Simulation summary

Formula  Symmetry  Functional  Result
Sn2Si3Ge3  Cm, #8  DFT (LDA)  cell volume V 372.9 Å³; number of formula units Z 2
Ca2Ta8C9  R-3m, #166  DFT (r2SCAN)  unit-cell volume (hexagonal axes, Z = 3) 715.9 Å³
YGe3N5  C2, #5  DFT (r2SCAN)  unit-cell volume (36 atoms) 475.2 Å³
TbPuPBr2  P3m1, #156  r2SCAN+rVV10  conventional cell volume 138.1 Å³; number of atoms in the cell 5
Mn2IrAl  Pmn21  DFT (r2SCAN)  unit cell volume 111.3 Å³; number of formula units Z 2
AgHg2BSe4  I-4  DFT (r2SCAN)  unit cell volume (Z = 2) 386.3 Å³
CaAgAs  P-62m, #189  PET-MAD-S 1.6 (machine-learned potential)  volume of the unit cell 191.9 Å³; number of formula units Z 3; volume per atom 21.32 Å³
Li2PbI4  C2/m, #12  PET-MAD-S 1.6 (machine-learned potential)  volume of the unit cell 533.1 Å³; number of atoms in the cell 14
Sr3Os2O9  R-3m, #166  DFT (r2SCAN)  unit cell volume (hexagonal axes) 527.9 Å³; number of atoms in the cell 42
LaB6  Pm-3m, #221  MS0  cell volume V (Z = 1) 71.02 Å³
InC  Fm-3m, #225  DFT-PBEsol  volume of the conventional unit cell (Z = 4) 108.3 Å³; volume per atom 13.54 Å³
Pd  Cmcm, #63  GFN1-xTB (tight binding)  unit-cell volume 65.38 Å³; number of atoms in the cell 4
SiGe2C  P-4m2, #115  optB88-vdW  cell volume 68.53 Å³; number of formula units Z 1; volume per atom 17.13 Å³
NbPtSe4  P2/m, #10  GFN1-xTB (tight binding)  unit-cell volume (Z = 1) 109.3 Å³
Tm2PdPtSb2  P-4m2, #115  DFT (r2SCAN)  cell volume V (6 atoms) 140.8 Å³; volume per atom 23.47 Å³
TiTaMoRh  F-43m  DFT (r2SCAN)  cell volume 249.8 Å³; number of atoms in the cell 16; volume per atom 15.61 Å³
LaY2Cu  P4/mmm, #123  DFT-PBEsol  unit cell volume (4 atoms) 105.4 Å³
Sb2Te2Se  P-3m1, #164  r2SCAN+rVV10  unit cell volume (5 atoms) 157.6 Å³
WNbAl10  P312  PET-OMat-S (machine-learned potential)  unit cell volume 190.0 Å³; number of formula units Z 1; volume per atom 15.83 Å³
C5RuSe5  C2/c, #15  r2SCAN+rVV10+SOC  volume of the conventional unit cell 1117 Å³; number of atoms in the cell 44
TaW2B2C  Cmmm  DFT (r2SCAN)  unit cell volume (Z = 2) 128.6 Å³
NaBCl4  I-42m, #121  DFT (r2SCAN)  cell volume (12 atoms) 280.9 Å³; volume per atom 23.41 Å³
VPtSe4  C2/m, #12  rVV10  unit cell volume (24 atoms) 523.6 Å³
CH6ClNO  Pbcm, #57  r2SCAN+rVV10  unit cell volume (Z = 4) 387.6 Å³
Tl2CdTiS4  I-42m, #121  TM  unit-cell volume 384.3 Å³; number of atoms in the cell 16
PdZn2  Pnma, #62  DFT (r2SCAN)  volume of the conventional unit cell 167.8 Å³; number of atoms in the cell 12
zinc-blende TiC  F-43m, #216  PET-MAD-S 1.6+D3(BJ) (machine-learned potential)  unit cell volume 103.6 Å³; number of atoms in the cell 8
VGeBi  I4mm, #107  DFT (LDA)  unit cell volume 109.3 Å³; number of atoms in the cell 6; volume per atom 18.21 Å³
CaPdCd  Pnma, #62  DFT (r2SCAN)  cell volume V 267.7 Å³; number of formula units Z 4
B4P2Br4  P21/c  r2SCAN+rVV10  cell volume (Z = 4) 972.4 Å³
rock-salt BeO  -  PBE+D3(BJ)  conventional cell volume 47.23 Å³; number of formula units Z 4; volume per atom 5.904 Å³
BaAg2In4  Cmmm, #65  DFT (r2SCAN)  volume of the unit cell 372.1 Å³; number of atoms in the cell 14; volume per atom 26.58 Å³